First-principles data

With HSE06, we obtain for trigonal Ca$_{6}$N$_{3}$I$_{2}$Cl in No. 164 a calculated band-gap energy of 3.35 eV.

Calculations on trigonal caesium hexafluoroiridate(IV) in No. 164 with r²SCAN yield a phonon contribution to the Helmholtz free energy (T = 50 K) of 39 meV atom⁻¹, a phonon contribution to the Helmholtz free energy (T = 100 K) of 34 meV atom⁻¹, a phonon contribution to the Helmholtz free energy (T = 200 K) of 13 meV atom⁻¹, a phonon contribution to the Helmholtz free energy (T = 298 K) of -18 meV atom⁻¹, a phonon contribution to the Helmholtz free energy (T = 600 K) of -153 meV atom⁻¹ and a phonon contribution to the Helmholtz free energy (T = 1000 K) of -390 meV atom⁻¹.

With r²SCAN+rVV10, we obtain for monoclinic cesium thallium mercury chloride (CsTlHgCl$_{4}$) in No. 11 a mean Bader charge on cesium atoms of 0.89 e, a mean Bader charge on thallium atoms of 0.74 e, a mean Bader charge on mercury atoms of 0.83 e and a mean Bader charge on chlorine atoms of -0.61 e.

Calculations on tetragonal scandium silver arsenide (ScAgAs$_{2}$) in No. 129 with r²SCAN yield an atomic volume of 18.7 Å³/atom.

With r²SCAN+rVV10 with HSE06 band edges, we obtain for CdSe(11$\bar{2}$0) (P6$_{3}$mc)/RbSmO$_{2}$(10$\bar{1}$4) (R$\bar{3}$m) (remark: 4f levels left out) a hole barrier from CdSe into RbSmO$_{2}$ of 0.16 eV and an electron barrier from RbSmO$_{2}$ into CdSe of -3.27 eV.

With r²SCAN+rVV10, we obtain for cubic Na-Ga-Sn compound NaGaSn$_{7}$ in No. 215 a formation energy of -0.07 eV/atom.

Calculations on CaPt2GeSi in P4/nmm with PET-OMAD-S (machine-learned potential) yield an atomic volume of 17.8 Å³/atom.

Calculations on hexagonal Fe-Ni compound Fe$_{4}$Ni$_{3}$ in No. 191 with r²SCAN yield an average Bader volume of Fe of 11.7 Å3 and an average Bader volume of Ni of 11.4 Å3.